{"compound": "TiN(001)/Si(001) interface with Al substituted for Si", "system": "0.67×10¹⁴ per cm²", "method": "r²SCAN", "remark": "an idealized interface; this method failed its lab check", "interfacial segregation energy (Si bulk reference) [eV]": -1.71, "Schottky barrier height change for electrons relative to the clean interface [eV]": 0.08}